Simulation summary

Within SG4, chalcopyrite BeCN2 is found to have a volume of the conventional unit cell (Z = 4) of 96.68 Å³ and a volume per atom of 6.043 Å³.
Within rev-vdW-DF2, tetragonal PtPdCuSn in I-4m2, no. 119 is found to have a unit-cell volume (8 atoms) of 128.5 Å³.
rhombohedral magnesium silicon nitride (MgSiN2) in R-3m, no. 166 was studied in DFT-r2SCAN, where its cell volume V (hexagonal axes, Z = 3) equals 100.5 Å³.
rock-salt TiN in Fm-3m was studied in optB86b-vdW, where its unit-cell volume (Z = 4) equals 75.44 Å³.
Within DFT-PBEsol, Ir8Li3HgGe4 in I4/mmm is found to have a unit cell volume (Z = 2) of 439.3 Å³ and a volume per atom of 13.73 Å³.
tetragonal Ta4WCr in P4/mmm, no. 123 was studied in DFT-r2SCAN, where its volume of the conventional unit cell equals 99.60 Å³, its number of atoms in the cell equals 6 and its volume per atom equals 16.60 Å³.
monoclinic lanthanum sulfide bromide (LaSBr) in P21/c, no. 14 was studied in DFT-r2SCAN, where its volume of the unit cell (Z = 4) equals 361.6 Å³.
MgZn2O3 in P3m1 was studied in rigid-ion Morse (force field), where its unit cell volume (Z = 2) equals 141.3 Å³ and its volume per atom equals 11.77 Å³.
Within DFT-r2SCAN, rhombohedral strontium hexafluorotitanate (SrTiF6) in R-3m, no. 166 is found to have a cell volume (hexagonal axes) of 309.8 Å³ and a number of formula units Z of 3.
Within r²SCAN+rVV10, monoclinic Ge2Se3 in C2, no. 5 is found to have a cell volume of 557.8 Å³ and a number of formula units Z of 4.
rhombohedral Ga4P2AsSb in R3m, no. 160 was studied in PBEsol+D3, where its cell volume (hexagonal axes) equals 546.1 Å³ and its number of formula units Z equals 3.
triclinic C20H22N2O in P1, no. 1 was studied in r²SCAN+rVV10, where its unit cell volume equals 405.0 Å³ and its number of formula units Z equals 1.
Within DFT-PBEsol, cubic Sr2TiRuO6 in Fm-3m, no. 225 is found to have a unit cell volume of 472.9 Å³ and a number of formula units Z of 4.
Within DFT-PBEsol, tetragonal Ba2Y5Mg6 in I4/mmm, no. 139 is found to have a volume of the conventional unit cell of 786.0 Å³ and a number of formula units Z of 2.
tetragonal Ga4PAs3 in I-42m, no. 121 was studied in DFT-PBE, where its unit cell volume equals 367.5 Å³, its number of formula units Z equals 2 and its volume per atom equals 22.97 Å³.
tetragonal Sn3Pb3Se5Te in P4mm, no. 99 was studied in PET-OMAD-S (machine-learned potential), where its volume of the conventional unit cell (Z = 1) equals 340.9 Å³ and its volume per atom equals 28.41 Å³.